ZnSnGePAs (P1, #1)
functional: r²SCAN
cell volume: 109.8 Å³
number of formula units Z: 1

FeOCl (P2/c, #13)
functional: r2SCAN+rVV10
cell volume: 96.88 Å³
number of formula units Z: 2